DFT (r2SCAN) predicts that Au2La3Zn4 (C2/m, no. 12) has a La-5d N(EF) per eV per La atom of 1.12, a La-4f N(EF) per eV per La atom of 0.16, an Au-5d N(EF) per eV per Au atom of 0.063 and a Zn-3d N(EF) per eV per Zn atom of 0.008.
DFT (r2SCAN) predicts that OsPReSi2 (Pbcn, no. 60) has a mass per unit volume of 11.02 g/cm^3, an energy above the lowest-energy combination of other phases of 81 meV/atom and a cohesive energy per atom of 6.06 eV per atom.